DFT results

| Formula | Symmetry | lab value | Functional | Constant-pressure heat capacity C_p at room temperature calculated with r2SCAN+U [J/(mol K)] |
|---|---|---|---|---|
| tetragonal potassium monoferrite (KFeO2) | I-42d | - | r2SCAN+U, quasi-harmonic to first order, at constant pressure, with the electrons' part, if any | 82.8 |
| rhombohedral NiHfCl₆ | R-3 | - | r2SCAN+U, quasi-harmonic to first order, at constant pressure, with the electrons' part, if any | 190.4 |
| alpha-manganese sulphate (MnSO4) | - | heat capacity 24.02 cal/(mol K) (298.15 K, calorimetry) | r2SCAN+U, quasi-harmonic to first order, at constant pressure | 100.2 |
| AlCrWO6 | P42nm | - | r2SCAN+U, quasi-harmonic to first order, at constant pressure, with the electrons' part, if any | 157.5 |